BaS3Sn (Pnma) by HSE06+D3 => volume of the unit cell (Z = 4) 467.8 Å³, volume per atom 23.39 Å³
Pd3RhTi8 (P4/mmm) by r2SCAN => conventional cell volume 189.0 Å³, number of atoms in the cell 12
CN4Zr2 (P-3m1) by LDA => cell volume (7 atoms) 84.56 Å³, volume per atom 12.08 Å³
HfTa2W4 (R-3m) by r2SCAN => unit-cell volume (hexagonal axes, Z = 30) 3742 Å³
CdHg6Se2Te5 (R3m) by LDA => conventional cell volume (hexagonal axes) 1352 Å³, number of formula units Z 3
B2 LiMg (Pm-3m) by r2SCAN => unit-cell volume (Z = 1) 40.40 Å³, volume per atom 20.20 Å³
GeO32TiW7Y7 (P1) by r2SCAN+U => conventional cell volume (48 atoms) 598.1 Å³, volume per atom 12.46 Å³
caesium silver bismuth bromide double perovskite by HSEsol => unit cell volume (40 atoms) 1406 Å³
orthorhombic YF3 (Pnma) by revPBE => conventional cell volume (Z = 4) 217.8 Å³
AuGeSrZn2 (I4mm) by PBEsol => unit cell volume (Z = 2) 200.0 Å³, volume per atom 20.00 Å³
Li6S4Zn (P63mc) by PBEsol => unit cell volume (Z = 2) 351.5 Å³, volume per atom 15.98 Å³
Cs3O6RbSeW (P3) by PET-OMat-S+D3(BJ) (machine-learned potential) => unit-cell volume (Z = 1) 309.1 Å³
trigonal caesium antimony bromide by PBE => unit cell volume 572.5 Å³, number of atoms in the cell 14, volume per atom 40.89 Å³
alpha-SnO (P4/nmm) by rev-vdW-DF2 => unit-cell volume 71.67 Å³, number of formula units Z 2, volume per atom 17.92 Å³
Co2NiCu (Cm) by EAM (force field) => volume of the unit cell (8 atoms) 90.07 Å³
Ba3MoS6 (C2/m) by PET-MAD-S 1.6 (machine-learned potential) => conventional cell volume 564.7 Å³, number of atoms in the cell 20
CuGa7La2 (P-4m2) by r2SCAN => conventional cell volume (10 atoms) 196.6 Å³
CsLaTe2 (R-3m) by r2SCAN+rVV10 => unit-cell volume (hexagonal axes, Z = 3) 514.3 Å³
Cu3FrS2 (P-3m1) by PET-MAD-S 1.6+D3(BJ) (machine-learned potential) (remark: doubtful: it relaxed to a cell whose proportions differ from the given one's by over 8%) => unit cell volume (Z = 1) 162.9 Å³
NaGdRe4O16·4H2O (P-4n2) by r2SCAN => volume of the conventional unit cell (68 atoms) 892.2 Å³, volume per atom 13.12 Å³
NaOPS3Zn (P1) by r2SCAN => conventional cell volume 144.3 Å³, number of atoms in the cell 7
Al3PdSr (I4mm) by r2SCAN => cell volume (Z = 2) 208.9 Å³, volume per atom 20.89 Å³
As2Be2Mg (P-3m1) by PET-OMat-S+D3(BJ) (machine-learned potential) => unit cell volume (Z = 1) 76.99 Å³
Mg6As3P (R-3m) by PET-OMAD-S (machine-learned potential) => unit cell volume (hexagonal axes) 685.4 Å³, number of formula units Z 3, volume per atom 22.85 Å³